monoclinic Ca2Ir2Sn3 intermetallic (C2/m) was studied in r2SCAN, where its imaginary part of the interband dielectric function at 3 eV equals 14 and its imaginary part of the interband dielectric function at 5 eV equals 8.0.
monoclinic ZnGe2VO6 (P21/c) was studied in r²SCAN+U shifted to the HSE06 gap, where its static index of refraction (electronic only) equals 1.93, its high-frequency relative permittivity equals 3.72, its 589 nm refractive index equals 1.90, its optical birefringence (λ → ∞) equals 0.064, its Δn(589 nm) equals 0.031 and its threshold energy for direct absorption of 1 per micrometer equals 1.13 eV.
tetragonal YBi(PO4)2 (I-4m2) was studied in r2SCAN, where its mean force-constant self-term for Y equals 216 N/m, its mean force-constant self-term for Bi equals 204 N/m, its mean force-constant self-term for P equals 971 N/m and its mean force-constant self-term for O equals 319 N/m.
Within r2SCAN, orthorhombic calcium neptunium tantalum nitride (Ca2NpTaN5) (Cmc21) is found to have a 2p orbital population per N atom (occupied states) of 4.1 and a DOS-weighted average of E − E_VBM over occupied N 2p states of -2.09 eV.
Within PBEsol+DMFT at 600 K with a fixed double counting, paramagnetic, HfVSi (P4/nmm) is found to have an Eg (DMFT, paramagnetic) of 0.0 eV, a DFT+DMFT mass enhancement factor of 1.18, a γ per formula unit (DMFT) of 3.4 mJ/(mol K²), an instantaneous local moment from dynamical mean-field theory of 1.835 Bohr magnetons and a local magnetic moment at long times in dynamical mean-field theory of 0.18 Bohr magnetons.
tetragonal Fe2Pt3Au intermetallic (P4/mmm) was studied in r2SCAN, where its unscreened intraband plasma energy equals 6.71 eV, its lowest principal unscreened plasma frequency equals 5.80 eV, its energy of the lowest plasmon mode equals 22.33 eV, its −ε1/ε2 at 633 nm equals 0.25, its solar absorptance αs (opaque) equals 33 % and its luminous transmittance of a 10 nm thick film equals 18 %.
orthorhombic nickel boride (NiB) (P212121) was studied in r2SCAN, where its unscreened intraband plasma energy equals 3.34 eV, its lowest principal unscreened plasma frequency equals 2.84 eV, its energy of the lowest plasmon mode equals 23.11 eV, its −ε1/ε2 at 633 nm equals 0.00, its solar absorptance αs (opaque) equals 42 % and its luminous transmittance of a 10 nm thick film equals 26 %.
Within r²SCAN+rVV10 with HSE06 band edges, RuAl2 (101)/AgAlS2 (110) is found to have a valence-band edge of RuAl2 above that of AgAlS2 of 2.25 eV and a conduction-band edge of RuAl2 above that of AgAlS2 of -0.35 eV.